## CdGa4Sb4S (space group No. 160), temperature: 900, doping: 19
a constant relaxation time in r2SCAN with spin-orbit coupling results
S (n_e = 10¹⁹ cm⁻³, T = 900 K, constant τ): -182 μV K⁻¹
CRTA Seebeck coefficient α at n_h = 10¹⁹ cm⁻³ and T = 900 K: 176 μV K⁻¹